spinel Mg$_2$GeO$_4$, uniaxially strained by +3% along [001] by vdW-DF2 => minimum optical phonon frequency ω$_{min}$ at the Γ point (imaginary modes negative) 187.4 1/cm
tetragonal Ti$_2$PtIn (P4/mmm, No. 123) by DFT (PBEsol) => minimum optical phonon frequency ω$_{min}$ at the Γ point (imaginary modes negative) 67.59 1/cm